Calculated properties

crystal; symmetry; functional; result
Co3RhAl4; P4/mmm, No. 123; r2SCAN; mean atomic volume 11.8 Å^3/atom
Sr2NiGe2; C2/m, No. 12; r2SCAN; "bare Drude plasma energy 3.14 eV; lowest of the three principal unscreened plasma energies 1.82 eV; lowest plasmon frequency 12.58 eV; solar absorptivity of the opaque material 53 %; visible light transmittance of a 10 nm film 39 %; energy width ΔE of the hyperbolic window 0.00 eV"
BaGa2Te2Se2; Cccm; HSE06; "theoretical E_g (direct) 1.95 eV; density 4.95 g cm⁻³; formation energy ΔE_cp relative to the most competing phases 14 meV atom⁻¹"
Am(SO4)2·4H2O; Fddd, No. 70; r2SCAN+rVV10; mean atomic volume 9.6 Å^3/atom